At the r2SCAN+D3(BJ) level, C9H6FNO3Se (P-1) shows an energy of formation of -0.14 eV per atom.